Crystal, Symmetry, System, Theory, Remark, Result, experiment
barium platinum chloride (BaPtCl₆), #15, H interstitial defect, r2SCAN+rVV10 with HSE06 band edges, -, transition level ε(+/0) measured from the VBM 2.19 eV; transition level ε(+/0) measured down from the CBM 0.91 eV; transition level ε(0/−) measured from the VBM 2.51 eV; transition level ε(0/−) measured down from the CBM 0.59 eV, -
Rb₂Ag(BF₄)F₂, #1, -, DFT-r2SCAN, -, E_hull 34 meV/atom; atomisation energy per atom 4.31 eV atom⁻¹; ρ 3.93 g cm⁻³, -
sodium tin arsenide (NaSn₂As₂), #166, -, r2SCAN+rVV10, -, PDOS(EF) of tin 5s orbitals per eV per atom of Sn 0.15; PDOS(EF) of tin 5p orbitals per eV per atom of Sn 0.16; PDOS(EF) of arsenic 4s orbitals per eV per atom of As 0.009; PDOS(EF) of arsenic 4p orbitals per eV per atom of As 0.41, -
calcium lanthanum cobalt oxide (CaLa₂CoO₆), #148, temperature: 300, "Boltzmann equation in PET-OMat, on a structure that the potential relaxed and DFT didn't", without scattering by spins, "κ_lat along the b axis at 300 K from the phonon Boltzmann equation with a machine-learned potential 2.22 W/m·K; lattice thermal conductivity along the c axis at 300 K (BTE, MLIP) 1.84 W/m·K", -
α-TeO₂, #92, negative charge carriers (e⁻), HSE06 + SOC, -, S at carrier concentration 1e+18 cm⁻³ and T = 900 K -771 uV/K; S at carrier concentration 1e+19 cm⁻³ and T = 900 K -573 uV/K; S at carrier concentration 1e+20 cm⁻³ and T = 900 K -374 uV/K; S at carrier concentration 1e+21 cm⁻³ and T = 900 K -179 uV/K, -
Ca-Au-Sn compound CaAu₂Sn₃, #12, -, DFT-r2SCAN, -, reflectance at a wavelength of 450 nm 60 %; reflectance at a wavelength of 550 nm 64 %; reflectance at a wavelength of 633 nm 62 %; reflectance at a wavelength of 650 nm 62 %, -
silver vanadium oxide (AgVO₃), #148, -, DFT-r2SCAN, -, shear elastic modulus 31.9 GPa; E 88.0 GPa; Poisson's ratio ν 0.38; ρ 5.79 g cm⁻³; inverse volume compressibility 117 GPa; universal anisotropy index (5G_V/GR + KV/KR − 6) 2.2, AgVO3 (orthorhombic): density 5200 kg/m³
MoNi3, Pmmn, -, DFT-r2SCAN, -, "r2SCAN square-wire resistivity ρ (w = 8 nm, T = 300 K, any SOC correction included) 13.4 uOhm cm; τ_Drude (300 K, r2SCAN, SOC-corrected where applicable) 14.7 fs; phonon contribution to the resistivity at 77 K from Ziman's formula with the r2SCAN functional and any spin-orbit coupling (SOC) correction 2.45 uOhm cm; ωp (r2SCAN + SOC correction, if any) 3.93 eV; r2SCAN phonon-limited temperature coefficient of resistivity α at 300 K with any correction for spin-orbit coupling 0.380 % per K; maximum-to-minimum directional resistivity ratio from r2SCAN with any spin-orbit coupling correction 6.20", -
Y9InSi3S21, R3, -, DFT-r2SCAN, -, E_hull 1 meV/atom; atomisation energy per atom 5.25 eV atom⁻¹; ρ 3.84 g cm⁻³, -
calcium scandium tungsten oxide (Ca₂ScWO₆), #12, -, r2SCAN+U, -, elastic constant C44 75.2 GPa; elastic constant C55 109 GPa; elastic constant C66 71.5 GPa; elastic constant C15 -2.1 GPa; elastic constant C25 -24.9 GPa; elastic constant C35 -13.7 GPa, -
barium thulium indium selenide (Ba₂TmInSe₅), #36, -, r2SCAN and r2SCAN+rVV10, -, static dielectric constant ε0 13.0, -
Mg-Ni-Rh compound Mg₂NiRh, #123, -, DFT-r2SCAN, -, imaginary part of the interband dielectric function at 0.5 eV 45; imaginary part of the interband dielectric function at 0.75 eV 50; imaginary part of the interband dielectric function at 1 eV 40; imaginary part of the interband dielectric function at 1.25 eV 28; imaginary part of the interband dielectric function at 1.5 eV 21; imaginary part of the interband dielectric function at 2 eV 15, -
potassium sodium antimonide (K₂Na₇Sb₃), #164, (101̄1) face, DFT-r2SCAN, -, surface formation energy 0.33 J/m2, -
barium oxide (BaO₃), #41, "(011) face, top layer half a layer of O, then 2 O, from the bulk band edges", DFT-r2SCAN, -, surface EA 1.22 eV, -
Ru, -, diffusion of the Sn_Ru-V_Ru complex, DFT-r2SCAN, -, migration energy barrier E_mig (for transport at least along [1 0 0]) 2.59 eV; peak energy of the highest guest-atom jump 0.91 eV; upper-bound estimate of the three-dimensional migration energy barrier 2.63 eV; activation energy for diffusion 4.86 eV; E_form(vacancy) 2.89 eV; solute-vacancy binding energy (positive = attractive) 0.62 eV, -
V-Cr-Pd compound V₃Cr₂Pd, #123, -, DFT-r2SCAN, -, imaginary part of the interband dielectric function at 3 eV 27; imaginary part of the interband dielectric function at 5 eV 10, -
magnesium gold germanide (MgAu₅Ge), #123, -, DFT-r2SCAN, -, average imaginary part of the interband relative permittivity (800–2500 nm) 36, -
magnesium aluminum vanadium oxide (Mg₂AlVO₆), #146, -, DFT-r2SCAN, -, B0 168 GPa, -
CdH₁₀C₈O₁₂, #2, -, r2SCAN+rVV10, -, exfoliation energy of the unrelaxed monolayer 40.1 meV Å⁻²; centre-to-centre layer separation in the crystal 3.01 angstrom; shortest interlayer contact 1.68 angstrom, -
LuVO4, Cmcm, electrons, r2SCAN + SOC, -, peak thermoelectric power factor per relaxation time at 300 K 4.9 ×10¹⁰ W/(m K² s); peak thermoelectric power factor per relaxation time at 600 K 12 ×10¹⁰ W/(m K² s); peak thermoelectric power factor per relaxation time at 900 K 19 ×10¹⁰ W/(m K² s), -
RbPaF6, Cmme, at 5 GPa, DFT (LDA), -, theoretical minimum vertical band gap 4.146 eV, -
CaO2, Pa-3, -, DFT-HSE06, -, formation energy -1.95 eV atom⁻¹, "CaO2 (I4/mmm): formation enthalpy -659.4 kJ/mol, or -2.278 eV/atom (298 K)"
copper magnesium aluminum oxide (CuMg₁₄AlO₁₆), #47, (010) face, DFT-r2SCAN, may be polar, surface formation energy 1.05 J/m2, -
Ca-Ni-Cu-Ga compound Ca₂NiCuGa, #44, -, DFT-r2SCAN, -, plasma frequency ωp 4.37 eV; root-mean-square Fermi velocity 5.05 ×10⁵ m/s; product of electrical resistivity ρ and carrier mean free path λ 14.5 ×10⁻¹⁶ Ω m²; lowest Drude plasma frequency 2.38 eV; largest intraband plasma frequency 6.56 eV; resistivity–mean free path product along the best axis 7.18 ×10⁻¹⁶ Ω m², -
gallium tantalum molybdenum telluride (GaTaMo₂Te₃), #11, -, r2SCAN+rVV10, -, formation energy -0.20 eV atom⁻¹, -
barium zinc oxide (Ba₃ZnO₄), #167, -, DFT-PBEsol, -, elastic constant C33 105.6 GPa; elastic constant C44 32.36 GPa; Poisson's ratio (Voigt–Reuss–Hill average) 0.311; polycrystalline P-wave velocity 4.490 km/s; aggregate shear-wave velocity VS 2.353 km/s; ΘD (elastic) 298.6 K, -
strontium magnesium germanide (Sr₃MgGe₂), #72, -, DFT-r2SCAN, -, elastic constant C11 41.2 GPa; elastic constant C12 29.1 GPa; elastic constant C13 13.5 GPa; elastic constant C22 53.3 GPa; elastic constant C23 27.5 GPa; elastic constant C33 51.5 GPa, -
Cd2MnPaO6, P-1, -, DFT-HSE06, -, largest unsigned sphere-projected magnetic moment among manganese sites 3.37 μB, -
Sc4CS3, Cmmm, -, DFT-PBEsol, -, ρ(300 K) 22.9 uOhm cm, -
francium platinum telluride (Fr₂Pt₃Te₄), #69, -, r2SCAN+rVV10, -, me* along a 0.41 mₑ; me*[001] 1.0 mₑ; effective electron mass in the b direction 1.4 mₑ, -
PbCd3Se2S2, P1, P1 order with 68% unlike pairs, DFT-r2SCAN, -, theoretical E_gap 1.55 eV, -
V-Ru compound V₇Ru, #139, "ε_[001] = -1.5%, uniaxial", DFT-HSE06, -, D(E) averaged from about 0.2 eV below to about 0.2 eV above EF 0.803 states/eV per atom; elastic strain energy 1.428 meV/atom; applied uniaxial stress (σ > 0 for tension) -1.667 GPa, -